Calculated properties

At the DFT (r2SCAN) level, BiO5Rh2 [Pnma] shows a Fermi-level density of states g(EF) in the presence of SOC of 0.34 per eV per atom. According to DFT (r2SCAN), La2Ni5Pt5 [Pmmm] has a Fermi-level density of states g(EF) in the presence of SOC of 0.70 per eV per atom and a cohesive energy per atom with spin-orbit coupling (SOC) of 5.34 eV/atom. At the DFT (r2SCAN) level, Ge3Ir2 [R-3c] shows a Fermi-level density of states g(EF) in the presence of SOC of 0.57 per eV per atom. According to r2SCAN+rVV10, sudovikovite (PtSe2) has a Fermi-level density of states g(EF) in the presence of SOC of 0.09 per eV per atom.